DFT results

When Mg3Ga11 (Immm) is calculated with r2SCAN, the computed band gap is 0.0 eV.
We ran r2SCAN+U on La2CoTiO6 (No. 14) (at 300 K) and found that its cubic forces at classical thermal displacements percent of harmonic is 14, its four phonon percent of heat carrying phonons scattering is 5 and its tunnelling percent of conductivity is 12.
When ZnInGaTeSe3 (No. 1) is calculated with HSE06, the electronic permittivity is 6.90, the refractive index is 2.63, the birefringence is 0.035, the reflectance below the gap is 0.201 and the electronic polarisability is 30.0 Å³ per formula unit.
When Rh2PtGe (No. 63) is calculated with r2SCAN, the magnetisation is 0.17 T and the spin polarisation at Fermi level is -20 %.
We ran r2SCAN on Ta2Ru3 (No. 139) and found that its energy of formation is -0.3 eV per atom.
We ran PBE0 on lanthanum at the hafnium position paired with titanium at the hafnium position in zircon-type hafnium orthosilicate and found that its binding energy (positive if they attract) (La_Hf(+1) + Ti_Hf(+1) → La_Hf–Ti_Hf(+2)) is 0.46 eV, its binding energy (positive if they attract) (La_Hf(+1) + Ti_Hf(0) → La_Hf–Ti_Hf(+1)) is 0.46 eV, its binding energy (positive if they attract) (La_Hf(0) + Ti_Hf(0) → La_Hf–Ti_Hf(0)) is 0.50 eV, its binding energy (positive if they attract) (La_Hf(-1) + Ti_Hf(0) → La_Hf–Ti_Hf(-1)) is 0.08 eV, its binding energy (positive if they attract) (La_Hf(-1) + Ti_Hf(-1) → La_Hf–Ti_Hf(-2)) is -0.22 eV and its binding energy (positive if they attract) (La_Hf(-1) + Ti_Hf(-2) → La_Hf–Ti_Hf(-3)) is -0.47 eV.
We ran PBE0 on titanium at the indium position paired with zinc at the indium position in bixbyite indium(III) oxide (No. 206) and found that its transition level above valence band (+1/0) is 0.97 eV.
We ran HSE06 on C12H18Cl4N2 (No. 2) and found that its computed least direct gap is 4.92 eV and its computed band gap with spin-orbit coupling is 4.92 eV.